First-principles data

NiRuS4 (space group P2_1/c) | r²SCAN | effective mass of electrons along the crystallographic b axis: 1.5 m₀ | electron effective mass at 6° from the normal to the ab plane: 1.7 m₀ | electron effective mass at 6° from the a axis: 3.0 m₀